Crystal; Symmetry; Method; Real part of the dielectric function at 633 nm; Imaginary dielectric function ε2(633 nm)
Rb4Zn7As7; Cmcm; r²SCAN+rVV10; 10; 3.3
Pt₃CuGa; C2/c; r2SCAN; -7.7; 17
Sr₂LaZn₉; R-3m; r2SCAN; -15; 15
ZrTi₅Ru₄; P4/mmm; r2SCAN; 17; 35
Ta₄Pd₂N; Fd-3m; r2SCAN; 5.5; 24
Ti₂Zn₃Ga₃; Pmmm; r2SCAN; 8.6; 21
Sc2RuGe; P4/mmm; r2SCAN; 0.00; 20
Ti₂TlC MAX phase; -; r2SCAN; 4.9; 23
MgIn₄Sn₃; Immm; r2SCAN; -35; 21
V₂MnRu; Fm-3m; r2SCAN; 0.68; 29
Ca2Ga3Ge; Pmm2; r2SCAN; 21; 16
CaAu₄Al₈Si; I4/mmm; r2SCAN; 0.38; 6.6
Ba₂Pt₆GaB; R-3m; r2SCAN; 0.77; 19
Rb₂GdF₆; P-62m; r2SCAN; 1.6; 0.04
LiNi₂Si; Fm-3m; r2SCAN; -4.0; 9.8
Mg₁₆ZnAl₁₂; I-43m; r2SCAN; -39; 27
Ag₄Au₂Ga; Cmmm; r2SCAN; -13; 11
Mn₇C₃; Pnma; r2SCAN; 6.1; 21
Y₂Ge₅; Pmmn; r2SCAN; -7.1; 18
BaSrAu₁₀; Pmmm; r2SCAN; -4.1; 10
cubic Laves phase EuIr₂; -; r2SCAN; -12; 40
TaPd₈; I4/mmm; r2SCAN; -1.3; 27
ScCr₆Si₆; P6/mmm; r2SCAN; 3.7; 18
Mg₂TiIr₃; Cmmm; r2SCAN; 0.84; 20